First-principles data

ordered Hf0.5Ti0.5S2 in C2/m, #12, at T = 300 K; r2SCAN+rVV10; median speed of heat-carrying phonons along the lowest-κ direction 1.7 km/s; median lifetime of heat-carrying phonons along the direction of lowest thermal conductivity 42 ps
Br4OsY4 in C2/c, #15, at T = 600 K; r2SCAN+rVV10; median speed of heat-carrying phonons along the lowest-κ direction 1.4 km/s; median lifetime of heat-carrying phonons along the direction of lowest thermal conductivity 7.5 ps
CaSc2Te4 in P2/m, #10, at T = 300 K; r2SCAN+rVV10; median speed of heat-carrying phonons along the lowest-κ direction 1.1 km/s; median lifetime of heat-carrying phonons along the direction of lowest thermal conductivity 20 ps
BaNb7O9 in P4/mmm, #123, at T = 600 K; DFT-r2SCAN; median phonon group velocity (heat-carrying modes, κ_max direction) 2.1 km/s; median lifetime of phonons carrying heat along the best-conducting direction 3.9 ps
ordered W0.5Mo0.5Te2 in P-6m2, #187, at T = 600 K; r2SCAN+rVV10; median phonon group velocity (heat-carrying modes, κ_max direction) 1.8 km/s; median lifetime of phonons carrying heat along the best-conducting direction 20 ps
LaPS in Pnma, #62, at T = 600 K; DFT-r2SCAN; median phonon group velocity (heat-carrying modes, κ_max direction) 2.0 km/s; median lifetime of phonons carrying heat along the best-conducting direction 5.4 ps
B2C2Mg in Pnnm, #58, at T = 600 K; DFT-r2SCAN; median speed of heat-carrying phonons along the lowest-κ direction 4.0 km/s; median lifetime of heat-carrying phonons along the direction of lowest thermal conductivity 2.8 ps
CsFe2S3 in Cmcm, #63, at T = 300 K; r2SCAN+rVV10; median speed of heat-carrying phonons along the lowest-κ direction 1.1 km/s; median lifetime of heat-carrying phonons along the direction of lowest thermal conductivity 15 ps
calcite calcium carbonate in R-3c, #167, at T = 300 K; DFT-r2SCAN; median v_g of heat-carrying phonons 3.3 km/s
KIn(TeO3)2 in Pnma, at 300 K; DFT-r2SCAN; median phonon group velocity (heat-carrying modes, κ_max direction) 1.7 km/s; median lifetime of phonons carrying heat along the best-conducting direction 5.6 ps
LaI3 (lanthanum iodide) in Cmcm, #63, at T = 600 K; r2SCAN+rVV10; median speed of heat-carrying phonons along the lowest-κ direction 0.89 km/s; median lifetime of heat-carrying phonons along the direction of lowest thermal conductivity 13 ps
NaPO3NH3 (monosodium phosphoramidate) in P63, #173, at T = 300 K; DFT-r2SCAN; median v_g of heat-carrying phonons 3.1 km/s